Calculated properties

1. Fr2NaHoBr6 in Fm-3m: r2SCAN+rVV10 nearest neighbours (Ho–Br) 2.76 Å, nearest neighbours (Na–Br) 2.86 Å, nearest neighbours (Fr–Br) 3.97 Å
2. Ag2InGaTe4 in I-4: r2SCAN+rVV10 nearest neighbours (Ga–Te) 2.63 Å, nearest neighbours (Ag–Te) 2.76 Å, nearest neighbours (In–Te) 2.80 Å
3. Cu3Ag in P4/nmm: r2SCAN nearest neighbours (Cu–Cu) 2.47 Å, nearest neighbours (Cu–Ag) 2.71 Å
4. SrSn(AsO4)2 in C2/m: r2SCAN nearest neighbours (As–O) 1.65 Å, nearest neighbours (Sn–O) 2.01 Å, nearest neighbours (Sr–O) 2.56 Å
5. Li4PrEr3Te8 in R-3m: r2SCAN+rVV10 nearest neighbours (Li–Te) 2.97 Å, nearest neighbours (Er–Te) 3.05 Å, nearest neighbours (Pr–Te) 3.15 Å
6. Cs2Au2Cd3 in C2/m: r2SCAN nearest neighbours (Au–Cd) 2.83 Å, nearest neighbours (Cs–Au) 3.57 Å
7. RbMnPuO6 in P312: r2SCAN nearest neighbours (Mn–O) 1.90 Å, nearest neighbours (Pu–O) 2.00 Å, nearest neighbours (Rb–O) 2.87 Å
8. SrTi8S16 in P-3m1: r2SCAN+rVV10 nearest neighbours (Ti–S) 2.40 Å, nearest neighbours (Sr–S) 2.95 Å
9. Zn12Bi in I4/mmm: r2SCAN nearest neighbours (Zn–Zn) 2.58 Å, nearest neighbours (Zn–Bi) 3.17 Å
10. La2NiRu in Amm2: r2SCAN nearest neighbours (Ni–Ru) 2.59 Å, nearest neighbours (La–Ru) 2.93 Å, nearest neighbours (La–Ni) 2.94 Å
11. La5Zn2Si in I4/mcm: r2SCAN nearest neighbours (Zn–Zn) 2.96 Å, nearest neighbours (La–La) 3.15 Å, nearest neighbours (La–Si) 3.21 Å
12. LiInBr4 in C2/m: r2SCAN+rVV10 nearest neighbours (In–Br) 2.60 Å, nearest neighbours (Li–Br) 2.72 Å
13. ScCo2Ni4 in I4/mmm: r2SCAN nearest neighbours (Co–Co) 2.31 Å, nearest neighbours (Ni–Ni) 2.38 Å, nearest neighbours (Sc–Ni) 2.59 Å
14. Zr6Ge2Si in P-62m: r2SCAN nearest neighbours (Zr–Si) 2.67 Å, nearest neighbours (Zr–Ge) 2.82 Å
15. Sr2PdZrO6 in P21/c: r2SCAN nearest neighbours (Pd–O) 1.99 Å, nearest neighbours (Zr–O) 2.07 Å, nearest neighbours (Sr–O) 2.55 Å
16. NbCuZnAl in Pmmm: r2SCAN nearest neighbours (Cu–Zn) 2.71 Å, nearest neighbours (Nb–Al) 2.71 Å
17. CsCuBr3 in C2221: r2SCAN+rVV10 nearest neighbours (Cu–Br) 2.39 Å, nearest neighbours (Cs–Br) 3.63 Å
18. Zr2Se3 in C2/c: r2SCAN nearest neighbours (Zr–Se) 2.66 Å
19. Rb3Np2O5F2 in I4/mmm: r2SCAN nearest neighbours (Np–O) 2.16 Å, nearest neighbours (Np–F) 2.36 Å, nearest neighbours (Rb–F) 2.80 Å, nearest neighbours (Rb–O) 3.03 Å
20. MgAs2Se4 in R-3m: r2SCAN+rVV10 nearest neighbours (As–Se) 2.61 Å, nearest neighbours (Mg–Se) 2.70 Å
21. Cu2Au5Al2 in P1: r2SCAN nearest neighbours (Au–Al) 2.57 Å, nearest neighbours (Cu–Al) 2.61 Å, nearest neighbours (Cu–Au) 2.63 Å
22. SrFe2(PO4)2·2H2O in C2/m: r2SCAN+U nearest neighbours (H–O) 0.97 Å, nearest neighbours (P–O) 1.52 Å, nearest neighbours (Fe–O) 2.07 Å, nearest neighbours (Sr–O) 2.60 Å
23. Rb3NpSe4 in P2/c: r2SCAN+rVV10 nearest neighbours (Np–Se) 2.70 Å, nearest neighbours (Rb–Se) 3.28 Å
24. BaGaAs2 in C2/c: r2SCAN+rVV10 nearest neighbours (Ga–As) 2.42 Å, nearest neighbours (Ba–As) 3.04 Å
25. Fr2ZnF6 in Fm-3m: r2SCAN nearest neighbours (Zn–F) 1.88 Å, nearest neighbours (Fr–F) 3.27 Å
26. CaMg2MnSe4 in I4/mmm: r2SCAN nearest neighbours (Mn–Se) 2.63 Å, nearest neighbours (Mg–Se) 2.76 Å, nearest neighbours (Ca–Se) 2.81 Å
27. Cs2MgBe2Se4 in C2/m: r2SCAN+rVV10 nearest neighbours (Be–Se) 2.20 Å, nearest neighbours (Mg–Se) 2.68 Å, nearest neighbours (Cs–Se) 3.54 Å
28. CsNpS3 in Pm-3m: r2SCAN+rVV10 nearest neighbours (Np–S) 2.60 Å, nearest neighbours (Cs–S) 3.68 Å
29. Hg(PF6)Br in P1: r2SCAN+rVV10 nearest neighbours (P–F) 1.58 Å, nearest neighbours (Hg–F) 2.47 Å, nearest neighbours (Hg–Br) 2.53 Å
30. FeTe in Cmme: r2SCAN+rVV10 nearest neighbours (Fe–Te) 2.61 Å
31. ScMn6Ga6 in Imm2: r2SCAN nearest neighbours (Mn–Mn) 2.52 Å, nearest neighbours (Mn–Ga) 2.57 Å, nearest neighbours (Sc–Ga) 2.87 Å
32. Mn4Fe2P3 in Amm2: r2SCAN nearest neighbours (Mn–P) 2.25 Å, nearest neighbours (Fe–P) 2.39 Å